| crystal | symmetry | system | method | remark | surface energy [J m-2] |
|---|---|---|---|---|---|
| orthorhombic manganese chromate (011) | Cmcm | 4 O termination above Cr | r²SCAN+U | - | 0.49 |
| hexagonal CoGa<sub>2</sub>Al<sub>6</sub> (10-10) | P-62m | film thickness 11.8 Å | LDA | doubtful: it includes the strain energy of another functional's geometry | 1.12 |